Y₂MgN (space group No. 194)
functional: r²SCAN
cell volume (Z = 2): 177.0 Å³
volume per atom: 22.12 Å³

Fe₇Ni (space group No. 229)
functional: CHGNet 0.3.0 (machine-learned potential)
cell volume (16 atoms): 185.0 Å³

L11 PtPd
functional: MACE-MPA-0 (machine-learned potential)
cell volume (hexagonal axes, Z = 3): 92.71 Å³

Cd₃SnTe₄ (space group No. 221)
functional: r²SCAN
cell volume (8 atoms): 231.7 Å³

MgCdVO₄ (space group No. 8)
functional: r²SCAN
cell volume (14 atoms): 171.7 Å³
volume per atom: 12.26 Å³

C15 LuAl₂
functional: BEEF-vdW
cell volume (24 atoms): 463.4 Å³
volume per atom: 19.31 Å³

YLuS₃ (space group No. 63)
functional: HSE
cell volume: 440.2 Å³
number of formula units Z: 4
volume per atom: 22.01 Å³

L21 Ni₂MnSn
functional: revPBE
cell volume: 227.5 Å³
number of formula units Z: 4

PtCoCuAl₂ (space group No. 8)
functional: EAM (force field)
cell volume: 146.7 Å³
number of formula units Z: 2

Ni₆Ga₂N (space group No. 225)
functional: GGA-PBEsol
cell volume (36 atoms): 381.8 Å³

CuP15 (space group P-1)
functional: r²SCAN
cell volume: 703.4 Å³
number of atoms in the cell: 32

W₂Mo (space group No. 65)
functional: EAM (force field)
cell volume: 190.7 Å³
number of formula units Z: 4

AlBNP (space group No. 25)
functional: PET-OMat-S (machine-learned potential)
remark: doubtful: it relaxed to a cell whose proportions differ from the given one's by over 8%
cell volume (4 atoms): 45.45 Å³

Co₃GeSi₂ (space group No. 62)
functional: r²SCAN
cell volume (Z = 4): 288.0 Å³
volume per atom: 12.00 Å³

HgZnTe₂ (space group No. 156)
functional: MACE-MPA-0 (machine-learned potential)
cell volume: 133.0 Å³
number of atoms in the cell: 4
volume per atom: 33.24 Å³

TlAuSe (space group Pmma)
functional: GGA-PBEsol
cell volume: 171.1 Å³
number of formula units Z: 2

Sc4CuAg5 (space group Cmmm)
functional: GGA-PBEsol
cell volume: 361.6 Å³
number of atoms in the cell: 20

Bi₂TeS₂ (space group No. 160)
functional: r²SCAN
cell volume (hexagonal axes, 15 atoms): 449.1 Å³
volume per atom: 29.94 Å³

Nb₂WMo₄ (space group No. 42)
functional: GGA-PBEsol
cell volume (28 atoms): 445.7 Å³

Mg4IrAuIn2 (space group P-6m2)
functional: HSE
cell volume: 160.4 Å³
number of formula units Z: 1

PtRhNiAl₃ (space group No. 139)
functional: optB88-vdW
cell volume (Z = 4): 322.1 Å³
volume per atom: 13.42 Å³

BaAg5Al7 (space group Imm2)
functional: r²SCAN
cell volume (26 atoms): 485.9 Å³

sodium diselenide (space group No. 194)
functional: PET-OMAD-S (machine-learned potential)
cell volume: 197.6 Å³
number of atoms in the cell: 8

SbInSe₃ (space group No. 11)
functional: LDA
cell volume (Z = 2): 259.9 Å³